DFT results

Task: estimate the r²SCAN result for hexagonal AlN3Sc2Ti2 (P6_3/mmc).
Answer: unit cell volume 197.1 Å³ and number of formula units Z 2

Q: What does r²SCAN give for monoclinic CS2Sc3 (C2/m)?
A: The unit cell volume is 385.4 Å³ and the number of atoms in the cell is 24.

Task: estimate the r²SCAN result for monoclinic H30Li6Mn5Nb4 (C2/m).
Answer: unit cell volume (90 atoms) 603.9 Å³

Task: estimate the rev-vdW-DF2 result for trigonal HfMoSe3Te (P3m1).
Answer: unit cell volume (Z = 1) 140.7 Å³ and volume per atom 23.45 Å³

Q: What does r²SCAN give for tetragonal CuNi4Zn3 (I4/mmm)?
A: The unit cell volume (16 atoms) is 181.9 Å³.

Task: estimate the N12 result for Sc2YAl3N6 (P3m1).
Answer: unit cell volume 120.5 Å³, number of formula units Z 1 and volume per atom 10.04 Å³

Q: What does SevenNet-0 (machine-learned potential) give for orthorhombic F3LiZn (Pnma)?
A: The unit cell volume is 215.8 Å³ and the number of formula units Z is 4.

Task: estimate the MACE-MPA-0 (machine-learned potential) result for LaLuO3 (Pnma).
Answer: unit cell volume (Z = 4) 292.5 Å³ and volume per atom 14.63 Å³

Task: estimate the r2SCAN+rVV10 result for Li2CdCl4 (Fd-3m).
Answer: unit cell volume 1187 Å³ and number of atoms in the cell 56

Task: estimate the PBEsol result for Mg5Zn2Se7 (Immm).
Answer: unit cell volume (Z = 2) 551.7 Å³ and volume per atom 19.70 Å³

Q: What does r²SCAN give for tetragonal Ga4MoZn (I4/mmm)?
A: The unit cell volume (12 atoms) is 217.0 Å³ and the volume per atom is 18.08 Å³.

Task: estimate the r²SCAN result for orthorhombic Nd2Pb5Rh3 (Cmc2_1).
Answer: unit cell volume 937.6 Å³, number of formula units Z 4 and volume per atom 23.44 Å³

Q: What does PBEsol give for monoclinic Ba2S3Y (C2/m)?
A: The unit cell volume (24 atoms) is 645.6 Å³.

Task: estimate the SCAN result for orthorhombic BrI3K2Pt (Amm2).
Answer: unit cell volume (Z = 2) 551.8 Å³

Q: What does PBEsol give for orthorhombic NiTa2 (Fmmm)?
A: The unit cell volume is 181.8 Å³, the number of formula units Z is 4 and the volume per atom is 15.15 Å³.

Task: estimate the SevenNet-l3i5+D3(BJ) (machine-learned potential) result for trigonal Mg3O4Zn (P3m1).
Answer: unit cell volume 96.09 Å³ and number of formula units Z 1

Task: estimate the r²SCAN result for cubic Co5Fe3 (Im-3m).
Answer: unit cell volume 180.8 Å³ and number of formula units Z 2

Task: estimate the HSE06 result for monoclinic GaI3Na2 (C2/c).
Answer: unit cell volume 844.0 Å³ and number of atoms in the cell 24

Task: estimate the HSE06 result for trigonal AlRh2Si2 (P-3m1).
Answer: unit cell volume 70.98 Å³ and number of formula units Z 1

Task: estimate the HSE06 result for cubic O8TiZn6 (Fm-3m).
Answer: unit cell volume 627.5 Å³ and number of formula units Z 4

Q: What does HSE06 give for tetragonal Cu3GaTe4 (I-42m)?
A: The unit cell volume (16 atoms) is 420.9 Å³ and the volume per atom is 26.31 Å³.

Q: What does r²SCAN give for tetragonal Lu2O6Ru (I4_1/acd)?
A: The unit cell volume (Z = 8) is 873.4 Å³.

Q: What does HSE06 give for trigonal AlO3Si (P-31m)?
A: The unit cell volume (Z = 2) is 107.3 Å³.

Task: estimate the r²SCAN result for tetragonal Au3Ca2 (I4/mmm).
Answer: unit cell volume (10 atoms) 222.7 Å³ and volume per atom 22.27 Å³

Q: What does r2SCAN+rVV10 give for orthorhombic PdS2 (Pbca)?
A: The unit cell volume is 457.0 Å³, the number of formula units Z is 8 and the volume per atom is 19.04 Å³.

Task: estimate the PBEsol result for tetragonal BiCe2O2 (I4/mmm).
Answer: unit cell volume (Z = 2) 201.6 Å³ and volume per atom 20.16 Å³

Q: What does PET-OMAD-S (machine-learned potential) give for rhombohedral HgIn (R-3m)?
A: The unit cell volume (hexagonal axes, 6 atoms) is 147.3 Å³.

Task: estimate the r2SCAN+rVV10 result for triclinic IrSbTe4 (P1).
Answer: unit cell volume 2215 Å³ and number of formula units Z 13

Task: estimate the MACE-MPA-0 (machine-learned potential) result for orthorhombic Co3RuSi8 (Cmmm).
Answer: unit cell volume 323.5 Å³ and number of atoms in the cell 24

Task: estimate the RPBE result for CsCl-type MgRh.
Answer: unit cell volume (2 atoms) 31.41 Å³

Task: estimate the PET-OMat-S (machine-learned potential) result for monoclinic Mg (C2/m).
Answer: unit cell volume 136.4 Å³ and number of atoms in the cell 6

Q: What does LDA give for rhombohedral GeMg2O5Zn2 (R3m)?
A: The unit cell volume (hexagonal axes) is 370.2 Å³, the number of atoms in the cell is 30 and the volume per atom is 12.34 Å³.